Calculated properties

At the r²SCAN+rVV10 level, orthorhombic Ta$_8$CoTe (Cmcm) shows a ΔE$_f$ of -0.05 eV per atom.